Simulation summary

Calculations on SnNiNb [F-43m, no. 216] (under an applied pressure of 3 GPa) with OFR2 yield an electronic density of states near the Fermi level (within about 0.2 eV) of 1.206 states/eV per atom and a Fermi-surface average of vF of 2.310 10⁵ m/s.
Calculations on BaYCuCoO5 [P4mm] with r2SCAN+U yield a specific heat at constant volume at 298 K of 0.433 J/(g K).